Hf3Se2Te4 (space group P-3m1)
functional: r²SCAN+D3(BJ)
cell volume (Z = 1): 259.4 Å³
volume per atom: 28.83 Å³

NaLaHf2O6 (space group P4/mmm)
functional: DFT (PBEsol)
cell volume (Z = 1): 135.3 Å³
volume per atom: 13.53 Å³

TiMo2 (space group I4/mmm)
functional: EAM (force field)
cell volume (Z = 2): 96.47 Å³

KMnCl3 (space group Pnma)
functional: r²SCAN+U
cell volume (Z = 4): 497.8 Å³

TaW2 (space group I4/mmm)
functional: DFT (PBEsol)
cell volume (Z = 2): 96.85 Å³
volume per atom: 16.14 Å³

YSiGeNbO8 (space group I-4m2)
functional: DFT (LDA)
cell volume: 267.5 Å³
number of atoms in the cell: 24

V2CrMoPt8 (space group Fmmm)
functional: GAM
remark: not the ground state; doubtful
cell volume (Z = 4): 719.8 Å³
volume per atom: 14.99 Å³

Be2Sn2P3Bi (space group P1)
functional: DFT (PBEsol)
remark: doubtful: it relaxed to a cell whose proportions differ from the given one's by over 8%
cell volume: 174.0 Å³
number of formula units Z: 1

Zn5S3SeTe (space group Imm2)
functional: DFT (LDA)
cell volume (20 atoms): 416.5 Å³

Ta3VSe10 (space group Amm2)
functional: DFT (r2SCAN)
cell volume: 897.7 Å³
number of formula units Z: 2

RbNiInCl6 (space group P312)
functional: DFT (r2SCAN)
cell volume: 263.2 Å³
number of formula units Z: 1

CsPbCO3H (space group P-6m2)
functional: DFT (LDA)
cell volume: 116.4 Å³
number of atoms in the cell: 7